First-principles data

[r2SCAN+rVV10 with HSE06 band edges] 1L-InSe/1L-PdSe2: electron barrier from the lower sheet into the upper = -0.385 eV
[r2SCAN+rVV10] rock salt SnTe(111) surface, top layer half a plane of Sn, then Te: tensile surface stress averaged over directions = 0.3 N/m
[r²SCAN] Pt2Mg2Ge (C2/c, monoclinic): width of hyperbolic range = 0.00 eV, mean interband ε2 from 800 to 2500 nm = 24
[Boltzmann equation in the hybrid HSE06, with Ag's mass set to 7] TmAgW2O8 (C2/m), temperature: 300, mass of: Ag, mass: 7.0: share of the lattice thermal conductivity that is tunnelling between modes at 300 K by the Boltzmann equation in HSE06, with one element's mass changed = 22.58 %, share of the heat-carrying phonons' scattering that is by four-phonon collisions at 300 K by the Boltzmann equation in HSE06, with one element's mass changed = 13.9 %, free path beyond which half of the heat is carried at 300 K by the Boltzmann equation in HSE06, with one element's mass changed = 12.2 nm, lattice thermal conductivity along a at 300 K by the Boltzmann equation in HSE06, with one element's mass changed = 2.06 W/(m K), lattice thermal conductivity along b at 300 K by the Boltzmann equation in HSE06, with one element's mass changed = 1.55 W/(m K), lattice thermal conductivity along c at 300 K by the Boltzmann equation in HSE06, with one element's mass changed = 1.79 W/(m K)
[r2SCAN+rVV10 with HSE06 band edges] Ca6Bi2AsP (P21/c), Pr on Ca's site, site 4e at 0.25 0.69 0.05, in the growth that favours it most (remark: further charges may be stable): formation energy with Fermi level in mid gap = 0.57 eV
[r²SCAN] NbBa2TlO6 (I4/m, tetragonal): highest phonon frequency = 772 cm-1, mean phonon frequency = 264 cm-1, Debye temperature of the mean phonon frequency = 507 K, widest phonon gap = 108 cm-1, zero point energy = 49.1 meV/atom, isochoric specific heat at 298 K = 0.316 J/(g K)
[r2SCAN+rVV10] Sr3As4 (Fdd2, orthorhombic), T/K = 600: frequency below which heat is carried in 100 nm grains (50%) = 42 cm-1, frequency below which heat is carried in 100 nm grains (90%) = 92 cm-1
[MACE-MPA-0 (machine-learned potential)] Ni12Pt2FeMn (P4/mmm, tetragonal), neutral Ni vacancy (VNi) (next to 2 Fe, 8 Ni and 2 Pt), 32-atom cell, chemical potentials of the pure elements: formation energy = 1.52 eV
[r2SCAN+rVV10] Ca4PrTb3Al4Te16 (P1), (11-1) surface: surface energy = 0.55 J/m2
[r²SCAN] PdCoSi4 (R-3m, rhombohedral): bulk modulus = 165 GPa
[HSE06 + SOC] Al4CON2 (I-42m, tetragonal), p-type carriers: Seebeck coefficient at 900 K (doping 1e+18 per cm³) = 737 μV/K, Seebeck coefficient at 900 K (doping 1e+19 per cm³) = 539 μV/K, Seebeck coefficient at 900 K (doping 1e+20 per cm³) = 342 μV/K, Seebeck coefficient at 900 K (doping 1e+21 per cm³) = 159 μV/K
[r²SCAN] KLiCu2Te2 (C2/m): electrons per atom (filled shells, Te 5p) = 5.0, band centre from the valence band top (filled shells, Te 5p) = -3.00 eV